DFT results

compound; space group; theory; basal-plane hole effective mass [mₑ]; hole effective mass along [001] [mₑ]
rhombohedral Ga4CdSb4Se; R3m, no. 160; r2SCAN+rVV10; 0.27; 4.0